Simulation summary

orthorhombic Pd$_{4}$Si in Cmmm, no. 65 by r2SCAN -> net moment 0.00 μB/atom
Ni5Cu10BN in P3m1 by r2SCAN (remark: the magnetic order is undecided) -> net moment 0.13 μB/atom